Within DFT-r2SCAN, Ti5TaNb2 (No. 8) is found to have a color coordinate L* of 78, a CIE a* of 0.00, a CIE b* of -1 and a CIELAB chroma C* of 1.

Y6SbAs2Se3 (C2/m) was studied in r2SCAN+rVV10, where its color coordinate L* equals 53, its CIE a* equals -1, its CIE b* equals -13 and its CIELAB chroma C* equals 13.

Within DFT-r2SCAN, Y3Ni4Zn2 (No. 12) is found to have a color coordinate L* of 80, a CIE a* of 0.00, a CIE b* of 1 and a CIELAB chroma C* of 1.

Within DFT-r2SCAN, Sr2NiIrIn4 (No. 38) is found to have a color coordinate L* of 75, a CIE a* of 5, a CIE b* of 3 and a CIELAB chroma C* of 5.

SrAg3Ga (I4mm) was studied in DFT-r2SCAN, where its color coordinate L* equals 88, its CIE a* equals 0.00, its CIE b* equals 0.00 and its CIELAB chroma C* equals 0.00.

YAcCo4B4 (No. 123) was studied in DFT-r2SCAN, where its color coordinate L* equals 75, its CIE a* equals 2, its CIE b* equals 8 and its CIELAB chroma C* equals 8.

Within DFT-r2SCAN, TaRhPd (No. 63) is found to have a color coordinate L* of 78, a CIE a* of 1, a CIE b* of -1 and a CIELAB chroma C* of 1.

Sr2MgRh4Sb3 (No. 115) was studied in DFT-r2SCAN, where its color coordinate L* equals 78, its CIE a* equals -1, its CIE b* equals 7 and its CIELAB chroma C* equals 7.